Calculated properties

crystal & space group & theory & result \\
\hline
Cl$_3$Fr$_2$I$_2$Na$_3$ & #8 & r2SCAN & unit cell volume 739.8 Å³; number of atoms in the cell 20 \\
Mo$_3$Ru$_5$ & #123 & HSEsol & cell volume 113.8 Å³; number of atoms in the cell 8; volume per atom 14.23 Å³ \\
Bi$_2$MoO$_6$ & #64 & r2SCAN & unit cell volume (Z = 4) 481.7 Å³ \\
Ag$_2$S$_2$Se$_2$SiZn & #5 & r2SCAN+D3(BJ)-ATM & unit cell volume (16 atoms) 352.8 Å³; volume per atom 22.05 Å³ \\
LiAgTe & Cmme & HSE06 & unit cell volume (Z = 4) 331.3 Å³ \\
Zr2Ti2SnSb & I4mm & HSE12s & unit-cell volume (12 atoms) 245.9 Å³ \\
Ni$_2$O$_5$Zr & #14 & r2SCAN+U & unit cell volume 648.3 Å³; number of atoms in the cell 64 \\
CoMg$_3$O$_4$ & #166 & r2SCAN+U & conventional cell volume (hexagonal axes, Z = 3) 225.4 Å³; volume per atom 9.390 Å³ \\
Ca$_2$I$_6$NaRb & #12 & r2SCAN+rVV10 & unit cell volume 3436 Å³; number of formula units Z 8; volume per atom 42.95 Å³ \\
HfIr & #123 & mBEEF & cell volume (2 atoms) 33.28 Å³ \\
C$_3$In$_3$Lu & #194 & PET-OMat-S (machine-learned potential) & volume of the unit cell (Z = 2) 228.0 Å³; volume per atom 16.29 Å³ \\
Ru$_2$S$_3$Se & #4 & r2SCAN+rVV10 & cell volume V 185.8 Å³; number of formula units Z 2 \\
CdPbSe2 & P4mm & r2SCAN+rVV10 & cell volume (Z = 1) 110.6 Å³ \\
NbSe$_8$W$_3$ & #25 & GFN1-xTB (tight binding) & unit cell volume 221.7 Å³; number of atoms in the cell 12 \\
La$_2$Ni$_5$Si$_3$ & #72 & r2SCAN & cell volume V (40 atoms) 638.4 Å³ \\
C$_4$GeSi$_4$Sn & #156 & r2SCAN+rVV10 & volume of the conventional unit cell 132.3 Å³; number of formula units Z 1 \\